Simulation summary

Crystal  Space group  Theory  Unit cell volume [Å³]  Number of atoms in the cell
Al2TeO6  P-421m  MACE-MPA-0+D3(BJ) (machine-learned potential)  182.0  18